LDA predicts that GeS (#160) has a volume of the conventional unit cell (hexagonal axes, 6 atoms) of 113.4 Å³. r2SCAN predicts that RbCuMn3S4 (#10) has a cell volume of 449.8 Å³ and a number of formula units Z of 2.